First-principles data

mullite-type Bi$_{2}$Fe$_{4}$O$_{9}$ by r2SCAN+U → energy above hull 0.0 meV/atom, density 6.35 g/cm³, formation energy with spin-orbit coupling -1.536 eV/atom [measured: density 6530 kg/m³, or 6.53 g/cm³]
NaTlSrCl$_{6}$ (space group No. 163) by r2SCAN+rVV10 → energy above hull 39 meV/atom, cohesive energy 3.31 eV/atom, density 3.48 g/cm³, formation energy with spin-orbit coupling -1.823 eV/atom